yttrium zinc silicide YZnSi (No. 109) by r2SCAN → ε_2 at 0.5 eV excluding the intraband (Drude) term 20, ε_2 at 0.75 eV excluding the intraband (Drude) term 10, ε_2 at 1 eV excluding the intraband (Drude) term 20, ε_2 at 1.25 eV excluding the intraband (Drude) term 18, ε_2 at 1.5 eV excluding the intraband (Drude) term 13, ε_2 at 2 eV excluding the intraband (Drude) term 13
intermetallic Ca4RhAu (No. 123) by r2SCAN → ε_2 at 3 eV excluding the intraband (Drude) term 5.3, ε_2 at 5 eV excluding the intraband (Drude) term 3.7